crystal  symmetry  case  functional  result
Cr2GaC  P63/mmc  neutral Ga vacancy, Ga-rich  DFT (r2SCAN)  E_f 2.05 eV
LaSrO  C2/m, #12  (201̄) slab, top layer O, then SrLa  r2SCAN+rVV10  E_vac − E_F 2.62 eV
Bi₂EuO₄I  P4/mmm, #123  -  hybrid DFT (HSE06)  magnetic moment 0.75 μB per atom
BiBaBS₄  P2₁/m, #11  -  r2SCAN shifted to the HSE06 gap  calculated optical absorption onset relative to E_g 0.19 eV; direct absorption onset at α = 10 μm⁻¹ 3.01 eV; 589 nm absorption coefficient due to k-conserving transitions 0.00 per μm; maximum theoretical PV efficiency for a 0.5-micrometer-thick absorber (direct absorption only) 8.1 %
Zn2Ti3O8  P4332  Li on Zn's site, in the growth that favours it most  r2SCAN with HSE06 band edges  formation energy for E_F in the middle of the band gap 0.64 eV
VFe₄Se₅  C2/m, #12  -  r2SCAN+rVV10  ΔH_f -0.32 eV per atom
ZnIrGe  P4/nmm, #129  -  DFT (r2SCAN)  N(E_F) 0.30 per eV per atom
Al₄IrNiSr₂  Amm2, #38  -  DFT (r2SCAN)  worst-axis resistivity scaling figure of merit ρ_0 × λ 28.3 ×10⁻¹⁶ Ω m²
Pm-3m NbIr3(100) on Im-3m Cs(100)  -  -  r2SCAN+rVV10  work of separation W_sep 1.51 J/m^2; minimum distance across the interface d_min 3.03 angstrom; work function difference (NbIr₃ minus Cs) 3.02 eV
Fr2LiCmI6  Fm-3m  -  r2SCAN+rVV10  E_hull 0.0 meV per atom; ρ 5.64 g/cm³; net magnetisation 0.00 μB per formula unit; DFT+SOC formation energy -1.598 eV per atom
AgSrP  P6₃/mmc, #194  -  hybrid DFT (HSE06)  calculated minimum vertical gap between the valence and conduction bands 0.90 eV; calculated band gap in the presence of spin-orbit coupling 0.89 eV
Ga₂Au₂Ba  P4/nmm, #129  -  DFT-PBEsol  ΔH_f -0.60 eV per atom
spinel In₂CdO₄  Fd3̄m, #227  n-type carriers  r2SCAN with spin–orbit coupling  S (900 K, doping 1e+18 cm⁻³) -435 μV/K; S (900 K, doping 1e+19 cm⁻³) -243 μV/K; S (900 K, doping 1e+20 cm⁻³) -90 μV/K
Hf2CrCo3  R-3m  -  DFT (r2SCAN)  plasma energy ħω_p 3.39 eV; r.m.s. Fermi speed 2.76 ×10⁵ m/s; interconnect figure of merit ρλ 12.6 ×10⁻¹⁶ Ω m²; minimum plasma frequency 3.38 eV; maximum plasma frequency 3.41 eV; resistivity × MFP along the best axis 12.2 ×10⁻¹⁶ Ω m²
Ga₂ZnPo₄  P4̄2m, #111  -  hybrid DFT (HSE06)  calculated band gap 0.50 eV
YPt2B2C  I4/mmm  -  DFT (r2SCAN)  superconducting gap Δ 3.4 meV; superconducting gap spread 52 %; London length λ_L 57 nm; ξ 16 nm; γ (with electron-phonon mass enhancement) 13 mJ/(K² mol of formula units); total DOS at the Fermi level (both spins) 0.39 per eV per atom